Computed values

AlBiS in #12 by r2SCAN+rVV10 -> average Bader volume of Bi 42.2 Å^3, average Bader volume of Al 8.0 Å^3, average Bader volume of S 34.2 Å^3
PaSr₃O₆ in #148 by r2SCAN -> average Bader volume of Sr 18.0 Å^3, average Bader volume of Pa 15.8 Å^3, average Bader volume of O 18.2 Å^3
Zn₄Ba₂Ge₃Si in #115 by r2SCAN -> average Bader volume of Ba 25.2 Å^3, average Bader volume of Zn 16.7 Å^3, average Bader volume of Ge 24.4 Å^3, average Bader volume of Si 22.8 Å^3
Cd₄CuNiLa₂ in #38 by r2SCAN -> average Bader volume of La 23.5 Å^3, average Bader volume of Ni 17.5 Å^3, average Bader volume of Cu 17.8 Å^3, average Bader volume of Cd 23.4 Å^3
BaCuF6 in R-3m by r2SCAN -> average Bader volume of Ba 24.8 Å^3, average Bader volume of Cu 6.2 Å^3, average Bader volume of F 13.2 Å^3
LiBe2AsH2 in P21/m by r2SCAN -> average Bader volume of Li 4.0 Å^3, average Bader volume of Be 2.2 Å^3, average Bader volume of As 41.3 Å^3, average Bader volume of H 12.6 Å^3
PtRh₉W₂ in #123 by r2SCAN -> average Bader volume of W 12.8 Å^3, average Bader volume of Rh 14.1 Å^3, average Bader volume of Pt 16.5 Å^3
Ir₂TaScSb₂ in #31 by r2SCAN -> average Bader volume of Sc 11.0 Å^3, average Bader volume of Ta 15.0 Å^3, average Bader volume of Ir 24.6 Å^3, average Bader volume of Sb 23.4 Å^3
RbK3Pt2As2 in Pm by r2SCAN+rVV10 -> average Bader volume of Rb 26.4 Å^3, average Bader volume of K 21.4 Å^3, average Bader volume of Pt 30.5 Å^3, average Bader volume of As 33.4 Å^3
CaSr₂TeO₆ in #148 by r2SCAN -> average Bader volume of Sr 17.0 Å^3, average Bader volume of Ca 10.9 Å^3, average Bader volume of Te 8.2 Å^3, average Bader volume of O 14.4 Å^3
Al₉Si₂O₁₉B in #8 by r2SCAN -> average Bader volume of Al 3.4 Å^3, average Bader volume of Si 2.8 Å^3, average Bader volume of B 1.6 Å^3, average Bader volume of O 15.0 Å^3
SnPuCsI₆ in #149 by r2SCAN+U -> average Bader volume of Cs 42.5 Å^3, average Bader volume of Pu 23.2 Å^3, average Bader volume of Sn 25.5 Å^3, average Bader volume of I 55.6 Å^3
FrAgThS3 in Cmcm by r2SCAN+rVV10 -> average Bader volume of Fr 40.9 Å^3, average Bader volume of Ag 20.0 Å^3, average Bader volume of Th 20.7 Å^3, average Bader volume of S 30.9 Å^3
Sc₄AuTeSe₂ in #10 by r2SCAN -> average Bader volume of Au 33.5 Å^3, average Bader volume of Sc 11.7 Å^3, average Bader volume of Te 35.7 Å^3, average Bader volume of Se 30.1 Å^3
Ti₄Cu₃BaO₁₂ in #204 by r2SCAN+U -> average Bader volume of Ba 17.7 Å^3, average Bader volume of Cu 9.7 Å^3, average Bader volume of Ti 6.9 Å^3, average Bader volume of O 11.4 Å^3
CuY₃Si₃ in #12 by r2SCAN -> average Bader volume of Y 16.3 Å^3, average Bader volume of Cu 16.6 Å^3, average Bader volume of Si 24.9 Å^3